First-principles data

phonons alone in r2SCAN, at 300 K predicts that Th2NiC2 (I4/mmm, no. 139) has a mean free path of electrons at 300 K in r2SCAN of 15.9 nm.

phonons alone in r2SCAN, at 300 K gives NbB2 (I41/amd, no. 141) a mean free path of electrons at 300 K in r2SCAN of 7.1 nm.

phonons alone in r2SCAN, at 300 K predicts that Hf2ZrC3 (P-3m1, no. 164) has a mean free path of electrons at 300 K in r2SCAN of 22.9 nm.